Computed values

## MgZnSnSiO6 (R3)
rigid-ion Morse (force field) results
conventional cell volume (hexagonal axes): 306.9 Å³
number of formula units Z: 3

## B2 VRu (Pm-3m)
PET-OMat-S (machine-learned potential) results
conventional cell volume (Z = 1): 27.16 Å³

## Y4NiS3 (R-3m)
r2SCAN meta-GGA results
conventional cell volume (hexagonal axes): 515.8 Å³
number of atoms in the cell: 24
volume per atom: 21.49 Å³

## In1 Li1 O1 (P4/mmm)
DFT-LDA results
conventional cell volume: 38.48 Å³
number of atoms in the cell: 3